DFT results

r²SCAN+rVV10 run on LaTl₂LiCl₆ (space group P2₁/c) finished: principal component of the electric field gradient at the lanthanum site = -0.96 ×10²¹ V/m², La-site field-gradient asymmetry parameter = 0.36, La quadrupolar coupling constant C_Q (absolute value) = 4.78 MHz, highest pure quadrupole resonance frequency of lanthanum = 1.01 MHz
DFT (r2SCAN) run on double perovskite MoMgBa₂O₆ finished: principal component of the electric field gradient at the barium site = 0.00 ×10²¹ V/m², principal component of the electric field gradient at the magnesium site = 0.00 ×10²¹ V/m², principal component of the electric field gradient at the molybdenum site = 0.00 ×10²¹ V/m², principal component of the electric field gradient at the oxygen site = 1.32 ×10²¹ V/m², O-site field-gradient asymmetry parameter = 0.00, O quadrupolar coupling constant C_Q (absolute value) = 0.817 MHz
r²SCAN+U run on Fr2KMn2F7 (space group I4/mmm) finished: principal component of the electric field gradient at the francium site = 7.80 ×10²¹ V/m², Fr-site field-gradient asymmetry parameter = 0.00, principal component of the electric field gradient at the potassium site = 0.038 ×10²¹ V/m², K-site field-gradient asymmetry parameter = 0.05, K quadrupolar coupling constant C_Q (absolute value) = 0.056 MHz, highest pure quadrupole resonance frequency of potassium = 0.028 MHz
DFT (r2SCAN) run on ZnCuBaSi₂ (space group I4̄m2) finished: principal component of the electric field gradient at the barium site = 4.03 ×10²¹ V/m², Ba-site field-gradient asymmetry parameter = 0.00, Ba quadrupolar coupling constant C_Q (absolute value) = 23.0 MHz, highest pure quadrupole resonance frequency of barium = 11.5 MHz, principal component of the electric field gradient at the copper site = -1.08 ×10²¹ V/m², Cu-site field-gradient asymmetry parameter = 0.00
r²SCAN+rVV10 run on C24H36N2O6S2 (space group P-1) finished: principal component of the electric field gradient at the nitrogen site = 1.90 ×10²¹ V/m², N-site field-gradient asymmetry parameter = 0.08, N quadrupolar coupling constant C_Q (absolute value) = 0.941 MHz, highest pure quadrupole resonance frequency of nitrogen = 0.725 MHz, principal component of the electric field gradient at the sulfur site = -0.56 ×10²¹ V/m², S-site field-gradient asymmetry parameter = 0.23
DFT (r2SCAN) run on AuAgF₄ (space group Fddd) finished: principal component of the electric field gradient at the silver site = -3.99 ×10²¹ V/m², principal component of the electric field gradient at the fluorine site = 20.5 ×10²¹ V/m², F-site field-gradient asymmetry parameter = 0.10
DFT (r2SCAN) run on Ni₉VTi₂ (space group P4/mmm) finished: principal component of the electric field gradient at the titanium site = -0.02 ×10²¹ V/m², principal component of the electric field gradient at the vanadium site = -1.63 ×10²¹ V/m², V-site field-gradient asymmetry parameter = 0.00, V quadrupolar coupling constant C_Q (absolute value) = 2.04 MHz, highest pure quadrupole resonance frequency of vanadium = 0.438 MHz
DFT (r2SCAN) run on Fe21Al2B6 (space group Fm-3m) finished: principal component of the electric field gradient at the aluminum site = 0.00 ×10²¹ V/m², principal component of the electric field gradient at the boron site = 0.48 ×10²¹ V/m², B-site field-gradient asymmetry parameter = 0.00, B quadrupolar coupling constant C_Q (absolute value) = 0.469 MHz, highest pure quadrupole resonance frequency of boron = 0.234 MHz
DFT (r2SCAN) run on Zn₂AgMgBa₂ (space group Ibam) finished: principal component of the electric field gradient at the barium site = 2.91 ×10²¹ V/m², Ba-site field-gradient asymmetry parameter = 0.57, Ba quadrupolar coupling constant C_Q (absolute value) = 16.6 MHz, highest pure quadrupole resonance frequency of barium = 8.75 MHz, principal component of the electric field gradient at the magnesium site = 1.19 ×10²¹ V/m², Mg-site field-gradient asymmetry parameter = 0.92
DFT (r2SCAN) run on SnIr₄SrP₂ (space group P4/mmm) finished: principal component of the electric field gradient at the strontium site = -6.62 ×10²¹ V/m², Sr-site field-gradient asymmetry parameter = 0.00, Sr quadrupolar coupling constant C_Q (absolute value) = 48.8 MHz, highest pure quadrupole resonance frequency of strontium = 8.13 MHz, principal component of the electric field gradient at the tin site = -3.53 ×10²¹ V/m², Sn-site field-gradient asymmetry parameter = 0.00
DFT (r2SCAN) run on GaY₄PS₂ (space group P2/m) finished: principal component of the electric field gradient at the gallium site = 8.30 ×10²¹ V/m², Ga-site field-gradient asymmetry parameter = 0.27, Ga quadrupolar coupling constant C_Q (absolute value) = 34.3 MHz, highest pure quadrupole resonance frequency of gallium = 17.4 MHz, principal component of the electric field gradient at the phosphorus site = 1.06 ×10²¹ V/m², P-site field-gradient asymmetry parameter = 0.29
DFT (r2SCAN) run on LaAlO3 (space group C2/c) finished: principal component of the electric field gradient at the aluminum site = -1.77 ×10²¹ V/m², Al-site field-gradient asymmetry parameter = 0.69, Al quadrupolar coupling constant C_Q (absolute value) = 6.28 MHz, highest pure quadrupole resonance frequency of aluminum = 1.75 MHz
DFT (r2SCAN) run on TlS2AtO8 (space group C2/m) finished: principal component of the electric field gradient at the astatine site = -490 ×10²¹ V/m², At-site field-gradient asymmetry parameter = 0.07
r²SCAN+rVV10 run on PuMgRbTe₃ (space group P2₁/m) finished: principal component of the electric field gradient at the rubidium site = 1.23 ×10²¹ V/m², Rb-site field-gradient asymmetry parameter = 0.63, Rb quadrupolar coupling constant C_Q (absolute value) = 3.98 MHz, highest pure quadrupole resonance frequency of rubidium = 2.12 MHz, principal component of the electric field gradient at the magnesium site = -0.64 ×10²¹ V/m², Mg-site field-gradient asymmetry parameter = 0.86
r²SCAN+U run on Ce₂ICl₅ (space group Pm) finished: principal component of the electric field gradient at the iodine site = 9.42 ×10²¹ V/m², I-site field-gradient asymmetry parameter = 0.71, I quadrupolar coupling constant C_Q (absolute value) = 157 MHz, highest pure quadrupole resonance frequency of iodine = 43.5 MHz
DFT (r2SCAN) run on Al₃NiY₁₀ (space group P6₃/mmc) finished: principal component of the electric field gradient at the nickel site = 10.1 ×10²¹ V/m², Ni-site field-gradient asymmetry parameter = 0.00, Ni quadrupolar coupling constant C_Q (absolute value) = 39.7 MHz, highest pure quadrupole resonance frequency of nickel = 19.9 MHz, principal component of the electric field gradient at the aluminum site = -1.34 ×10²¹ V/m², Al-site field-gradient asymmetry parameter = 0.94